Computed values

Task: estimate the PET-OMat-S (machine-learned potential) result for ZnCuMgAu in F4̄3m, cubic.
Answer: cell volume V (Z = 4) 247.6 Å³ and volume per atom 15.48 Å³

Task: estimate the DFT-PBEsol result for NaTiS2 in R-3m.
Answer: unit cell volume (hexagonal axes, Z = 3) 210.1 Å³

Task: estimate the DFT-r2SCAN result for Rb₂EuC₂O₆ in R3̄m, rhombohedral.
Answer: unit cell volume (hexagonal axes, 33 atoms) 520.4 Å³

Task: estimate the SevenNet-0 (machine-learned potential) result for Ni₃Co₃Ru in R3m, rhombohedral.
Answer: unit cell volume (hexagonal axes) 239.6 Å³, number of atoms in the cell 21 and volume per atom 11.41 Å³

Task: estimate the DFT-HSE06 result for Nb₃P₂ in P4/mbm, tetragonal.
Answer: unit cell volume 151.7 Å³ and number of atoms in the cell 10

Task: estimate the r²SCAN+rVV10 result for BaS₂ in I4/mcm, tetragonal.
Answer: volume of the conventional unit cell 327.1 Å³ and number of formula units Z 4

Q: What does PET-OMAD-S (machine-learned potential) give for Al₂HgTe₂Se₂ in P1, triclinic?
A: The cell volume V is 199.9 Å³, the number of atoms in the cell is 7 and the volume per atom is 28.55 Å³.

Q: What does r²SCAN+rVV10 give for ScRbGeCl₆ in P312, trigonal?
A: The cell volume is 273.5 Å³ and the number of formula units Z is 1.

Q: What does DFT-r2SCAN give for K2UW2O10 in Pnma?
A: The volume of the unit cell is 921.0 Å³ and the number of formula units Z is 4.

Task: estimate the CHGNet 0.3.0 (machine-learned potential) result for B₂Al₅P₇ in R3m, rhombohedral.
Answer: conventional cell volume (hexagonal axes) 750.8 Å³ and number of atoms in the cell 42

Task: estimate the DFT (LDA) result for AlSc₂N₃ in Immm, orthorhombic.
Answer: unit cell volume 120.4 Å³ and number of formula units Z 2

Task: estimate the DFT-r2SCAN result for Cr2CN in Ama2.
Answer: cell volume V (Z = 8) 261.8 Å³ and volume per atom 8.182 Å³